Computed values

When CuCrBaAs₂ (I-4m2, tetragonal) is calculated with r²SCAN, the B0 is 59 GPa. When RaAs₂O₆ (P-31m, trigonal) (ε_[1-100] = +2.4%, uniaxial) is calculated with B1WC, the calculated band-gap energy is 4.80 eV. We ran PET-OMat-S (machine-learned potential) on AlCu₄Sc₅ (P4/mmm, tetragonal) and found that its c44 is 55.73 GPa, its ν (Hill average) is 0.304, its speed of sound (longitudinal, polycrystalline) is 5.300 km/s, its vt (polycrystal) is 2.812 km/s and its Debye temperature ΘD from the average sound velocity is 359.3 K. We ran r²SCAN on Tc₂AcO₈Br (C2/m, monoclinic) and found that its density-of-states mass of conduction electrons is 2.0 m0, its effective density of states for electrons at T = 300 K is 6.9e+19 cm^-3, its energy offset of the second conduction band from the first is 0.01 eV, its effective mass of holes is 22 m0, its mdh* is 21 m0 and its hole effective density of states (Nv) at 300 K is 2.4e+21 cm^-3.